Rb3Ce2ThS6 (C2/m) by r²SCAN+rVV10 → absolute value of the spin moment μS at the Ce site (SOC included) 1.09 μB
monoclinic Sn2NpF8 (#12) by r²SCAN+rVV10 → absolute value of the spin moment μS at the Np site (SOC included) 2.45 μB, total ms (with SOC) 2.88 μB per formula unit